Simulation summary

## Na3Tl3CaBr8 (space group R-3m)
r2SCAN + SOC results
valence spin splitting: 0.00 meV
valence spin splitting coefficient α: 0.00 eV Å
conduction spin splitting: 0.00 meV
conduction spin splitting coefficient α: 0.00 eV Å

## Li2Cu2O3 (space group P21/m)
r²SCAN results
net moment: 0.0 μB per atom

## tetragonal Sr2ZnN2(001)/trigonal samarium oxysulfide (01-11)
r2SCAN+rVV10 results
work of separation: 1.04 J/m²
shortest distance across: 2.36 Å
interface dipole: -1.89 eV

## cubic tantalum(110)/orthorhombic Bi2MoO6(100)
r2SCAN+rVV10 results
shortest distance across: 2.04 Å
interface dipole: 0.286 eV

## Ag3TiAl4 (space group P4/mmm)
MACE-MPA-0 (machine-learned potential) results
elastic constant C44: 15.72 GPa
Poisson's ratio (Hill average): 0.374
longitudinal speed of sound in a polycrystal: 4.554 km/s
transverse speed of sound in a polycrystal: 2.043 km/s
elastic Debye temperature: 270.1 K

## MgCdZn3S5 (space group R3m)
PET-OMat-S (machine-learned potential) results
volume: 22 Å³ per atom

## Zr2Pd9Hg (space group P4/mmm)
r²SCAN results
density: 11.53 g/cm³
energy above competing phases: -11 meV/atom
cohesive energy: 4.72 eV/atom
states at Fermi level: 0.27 per eV per atom

## Rb2LiIrI5Br (space group Cm)
r²SCAN results
volume: 38 Å³ per atom